DFT results

Within DFT (r2SCAN), Cr₂P in P-62m is found to have an elastic constant (C11) of 239 GPa, an elastic constant (C12) of 67.9 GPa, an elastic constant (C13) of 47.0 GPa, an elastic constant (C33) of 170 GPa and an elastic constant (C44) of 71.1 GPa.
Within DFT (r2SCAN), AsBa₂Ge₃Pd₄ in P-4m2 is found to have a field gradient Vzz (Ba) of 1.31 ×10²¹ V/m², a field gradient's asymmetry (Ba) of 0.16, a quadrupole coupling size (Ba) of 7.46 MHz, a highest NQR line (Ba) of 3.74 MHz, a field gradient Vzz (As) of -12.8 ×10²¹ V/m² and a field gradient's asymmetry (As) of 0.00.
C3H12AlN in R3m (on the lattice of C3H12GaN) was studied in HSE06+BSE, where its binding energy of the lowest direct exciton equals 2.069 eV, its energy of the lowest bright exciton equals 4.735 eV and its refractive index at 589 nm with excitons equals 1.708.
Within hybrid DFT (HSE06), the point defect Ta_Si in glassy Si₀.₄N₀.₄O₀.₂ (mean value for the sites sampled) (remark: this method failed its lab check in oxides; a learned potential made the glass) is found to have a transition level above valence band (+1/0) of 2.47 eV, a transition level below conduction band (+1/0) of 2.21 eV, a transition level above valence band (0/-1) of 3.19 eV, a transition level below conduction band (0/-1) of 1.49 eV, a transition level above valence band (+1/-1) of 2.83 eV and a transition level below conduction band (+1/-1) of 1.85 eV.